Calculated properties

sodium cyanide phase III by vdW-DF3-opt1 -> volume of the conventional unit cell 92.52 Å³, number of atoms in the cell 6, volume per atom 15.42 Å³